Simulation summary

1. Sc6O (P-31m, trigonal): AM05 cell volume 142.0 Å³, number of formula units Z 1, volume per atom 20.29 Å³
2. TaNbSi2 (R-3m, rhombohedral): DFT (PBEsol) unit-cell volume (hexagonal axes) 199.1 Å³, number of atoms in the cell 12